Computed values

Formula, Symmetry, Method, Result
Pd7InGa2, I4/mmm, r²SCAN, n(Pd 4d) per atom summed over filled states 9.3; Pd 4d-band center vs. EF (occupied states) -2.69 eV; n(In 5s) per atom summed over filled states 1.1; In 5s-band center vs. EF (occupied states) -5.96 eV; n(In 5p) per atom summed over filled states 1.9; In 5p-band center vs. EF (occupied states) -3.60 eV
YPt2Al5, Immm, r²SCAN, n(Y 4d) per atom summed over filled states 1.9; Y 4d-band center vs. EF (occupied states) -2.65 eV; n(Pt 5d) per atom summed over filled states 9.0; Pt 5d-band center vs. EF (occupied states) -4.65 eV; n(Al 3p) per atom summed over filled states 2.2; Al 3p-band center vs. EF (occupied states) -4.03 eV
Be2BrCl3, Cm, r²SCAN+rVV10, n(Br 4p) per atom summed over filled states 5.2; normalized first moment of the occupied Br 4p projected density of states about the VBM -1.15 eV; n(Cl 3p) per atom summed over filled states 5.3; normalized first moment of the occupied Cl 3p projected density of states about the VBM -2.16 eV
RbYb(SO4)2, P2/c, r²SCAN, n(S 3p) per atom summed over filled states 1.2; normalized first moment of the occupied S 3p projected density of states about the VBM -6.13 eV; n(O 2p) per atom summed over filled states 4.9; normalized first moment of the occupied O 2p projected density of states about the VBM -2.82 eV
CsK5At6, C2/m, r²SCAN+rVV10, n(Cs 5p) per atom summed over filled states 6.0; normalized first moment of the occupied Cs 5p projected density of states about the VBM -7.23 eV; n(K 3p) per atom summed over filled states 6.0; normalized first moment of the occupied K 3p projected density of states about the VBM -12.70 eV; n(At 6p) per atom summed over filled states 5.7; normalized first moment of the occupied At 6p projected density of states about the VBM -0.60 eV
BaFeN2, Cmce, r²SCAN, n(Ba 5p) per atom summed over filled states 5.9; normalized first moment of the occupied Ba 5p projected density of states about the VBM -13.04 eV; n(Fe 3d) per atom summed over filled states 6.2; normalized first moment of the occupied Fe 3d projected density of states about the VBM -3.58 eV; n(N 2p) per atom summed over filled states 4.3; normalized first moment of the occupied N 2p projected density of states about the VBM -3.62 eV
InGa, Pmmm, r²SCAN, n(In 5s) per atom summed over filled states 1.2; In 5s-band center vs. EF (occupied states) -4.64 eV; n(In 5p) per atom summed over filled states 1.7; In 5p-band center vs. EF (occupied states) -4.17 eV; n(Ga 4s) per atom summed over filled states 1.4; Ga 4s-band center vs. EF (occupied states) -4.98 eV
BaNi2(PO4)2, R-3, r²SCAN+U, n(O 2p) per atom summed over filled states 5.1; normalized first moment of the occupied O 2p projected density of states about the VBM -2.96 eV
KPuCl6, C2/m, r²SCAN+rVV10, n(K 3p) per atom summed over filled states 6.0; normalized first moment of the occupied K 3p projected density of states about the VBM -11.89 eV; n(Pu 6d) per atom summed over filled states 2.4; n(Pu 5f) per atom summed over filled states 4.9; normalized first moment of the occupied Pu 5f projected density of states about the VBM -1.15 eV; n(Cl 3p) per atom summed over filled states 5.2
La3Rh7Cu2, R-3m, r²SCAN, n(La 5d) per atom summed over filled states 2.2; La 5d-band center vs. EF (occupied states) -2.59 eV; n(La 4f) per atom summed over filled states 0.2; La 4f-band center vs. EF (occupied states) -1.76 eV; n(Rh 4d) per atom summed over filled states 8.3; Rh 4d-band center vs. EF (occupied states) -2.31 eV
La2MgPd3Ge4, P-4m2, r²SCAN, n(La 5d) per atom summed over filled states 2.1; La 5d-band center vs. EF (occupied states) -2.40 eV; n(La 4f) per atom summed over filled states 0.2; La 4f-band center vs. EF (occupied states) -1.67 eV; n(Pd 4d) per atom summed over filled states 9.2; Pd 4d-band center vs. EF (occupied states) -3.54 eV
CaMg2Zn, Cmcm, r²SCAN, n(Zn 3d) per atom summed over filled states 10; Zn 3d-band center vs. EF (occupied states) -7.42 eV
TbRu2Si2, I4/mmm, r²SCAN, n(Tb 5d) per atom summed over filled states 2.0; Tb 5d-band center vs. EF (occupied states) -2.78 eV; n(Ru 4d) per atom summed over filled states 7.5; Ru 4d-band center vs. EF (occupied states) -2.48 eV; n(Si 3p) per atom summed over filled states 2.7; Si 3p-band center vs. EF (occupied states) -3.54 eV
LaPdGa2, R-3m, r²SCAN, n(La 5d) per atom summed over filled states 2.1; La 5d-band center vs. EF (occupied states) -1.78 eV; n(La 4f) per atom summed over filled states 0.1; La 4f-band center vs. EF (occupied states) -1.31 eV; n(Pd 4d) per atom summed over filled states 9.2; Pd 4d-band center vs. EF (occupied states) -3.29 eV
TaNb4Cu4Si4, I4/m, r²SCAN, n(Ta 5d) per atom summed over filled states 4.0; Ta 5d-band center vs. EF (occupied states) -2.43 eV; n(Nb 4d) per atom summed over filled states 4.5; Nb 4d-band center vs. EF (occupied states) -2.52 eV; n(Cu 3d) per atom summed over filled states 9.7; Cu 3d-band center vs. EF (occupied states) -3.80 eV
Hf3Ru5B2, P4/mbm, r²SCAN, n(Hf 5d) per atom summed over filled states 2.8; Hf 5d-band center vs. EF (occupied states) -2.47 eV; n(Ru 4d) per atom summed over filled states 7.3; Ru 4d-band center vs. EF (occupied states) -2.49 eV; n(B 2p) per atom summed over filled states 2.4; B 2p-band center vs. EF (occupied states) -4.01 eV
CsTl2AgTe2, Pmc2_1, r²SCAN+rVV10, n(Cs 5p) per atom summed over filled states 6.0; normalized first moment of the occupied Cs 5p projected density of states about the VBM -8.59 eV; n(Tl 6s) per atom summed over filled states 1.8; normalized first moment of the occupied Tl 6s projected density of states about the VBM -4.86 eV; n(Tl 6p) per atom summed over filled states 1.3; n(Ag 4d) per atom summed over filled states 9.9
Ag2Te2O7, Imma, r²SCAN, n(Ag 4d) per atom summed over filled states 9.9; Ag 4d-band center vs. EF (occupied states) -1.54 eV; n(Te 5s) per atom summed over filled states 0.7; Te 5s-band center vs. EF (occupied states) -11.32 eV; n(Te 5p) per atom summed over filled states 1.2; Te 5p-band center vs. EF (occupied states) -7.33 eV
CaBi, P4/mmm, r²SCAN+rVV10, n(Bi 6s) per atom summed over filled states 1.9; Bi 6s-band center vs. EF (occupied states) -10.92 eV; n(Bi 6p) per atom summed over filled states 4.3; Bi 6p-band center vs. EF (occupied states) -2.45 eV
Y4PtPS2, P2/m, r²SCAN, n(Y 4d) per atom summed over filled states 2.0; Y 4d-band center vs. EF (occupied states) -3.28 eV; n(Pt 5d) per atom summed over filled states 9.0; Pt 5d-band center vs. EF (occupied states) -3.67 eV; n(P 3p) per atom summed over filled states 4.0; P 3p-band center vs. EF (occupied states) -3.04 eV
La4S2Br3, P-3m1, r²SCAN+rVV10, n(La 5d) per atom summed over filled states 2.1; La 5d-band center vs. EF (occupied states) -3.26 eV; n(La 4f) per atom summed over filled states 0.2; La 4f-band center vs. EF (occupied states) -2.45 eV; n(S 3p) per atom summed over filled states 4.3; S 3p-band center vs. EF (occupied states) -4.97 eV
Cs2Co3RhF12, C2/m, r²SCAN+U, n(F 2p) per atom summed over filled states 5.7; F 2p-band center vs. EF (occupied states) -4.30 eV
La2PtZn, Amm2, r²SCAN, n(Zn 3d) per atom summed over filled states 9.9; Zn 3d-band center vs. EF (occupied states) -7.44 eV
(NH4)3Al2(PO4)3, C2/c, r²SCAN, n(N 2p) per atom summed over filled states 4.2; normalized first moment of the occupied N 2p projected density of states about the VBM -7.10 eV; n(H 1s) per atom summed over filled states 0.5; normalized first moment of the occupied H 1s projected density of states about the VBM -7.20 eV; n(Al 3p) per atom summed over filled states 0.7; normalized first moment of the occupied Al 3p projected density of states about the VBM -5.02 eV
C15H18N2O2S, P-1, r²SCAN+rVV10, n(C 2p) per atom summed over filled states 2.8; normalized first moment of the occupied C 2p projected density of states about the VBM -5.08 eV; n(H 1s) per atom summed over filled states 0.7; normalized first moment of the occupied H 1s projected density of states about the VBM -5.65 eV; n(O 2p) per atom summed over filled states 4.5; normalized first moment of the occupied O 2p projected density of states about the VBM -4.26 eV
AgNbWO6, P-31c, r²SCAN, n(Ag 4d) per atom summed over filled states 9.8; normalized first moment of the occupied Ag 4d projected density of states about the VBM -1.37 eV; n(Nb 4d) per atom summed over filled states 2.5; normalized first moment of the occupied Nb 4d projected density of states about the VBM -5.21 eV; n(W 5d) per atom summed over filled states 3.0; normalized first moment of the occupied W 5d projected density of states about the VBM -5.75 eV
Sc4BBi2, I4/mmm, r²SCAN, n(Bi 6p) per atom summed over filled states 4.0; Bi 6p-band center vs. EF (occupied states) -3.18 eV
CuAs2O6, C2/m, r²SCAN+U, n(O 2p) per atom summed over filled states 5.0; normalized first moment of the occupied O 2p projected density of states about the VBM -2.93 eV
Pd7GaGe2, I4/mmm, r²SCAN, n(Ge 4s) per atom summed over filled states 1.4; Ge 4s-band center vs. EF (occupied states) -9.66 eV; n(Ge 4p) per atom summed over filled states 2.7; Ge 4p-band center vs. EF (occupied states) -4.35 eV
Ag2GeS3, Imm2, r²SCAN, n(Ag 4d) per atom summed over filled states 9.8; normalized first moment of the occupied Ag 4d projected density of states about the VBM -3.49 eV; n(Ge 4s) per atom summed over filled states 1.2; normalized first moment of the occupied Ge 4s projected density of states about the VBM -10.77 eV; n(Ge 4p) per atom summed over filled states 2.1; n(S 3p) per atom summed over filled states 4.7
Mg5Au2, C2/c, r²SCAN, n(Au 5d) per atom summed over filled states 9.8; Au 5d-band center vs. EF (occupied states) -5.30 eV
La4Ir7Ge6, Im-3m, r²SCAN, n(Ge 4s) per atom summed over filled states 1.4; Ge 4s-band center vs. EF (occupied states) -9.17 eV; n(Ge 4p) per atom summed over filled states 2.8; Ge 4p-band center vs. EF (occupied states) -3.60 eV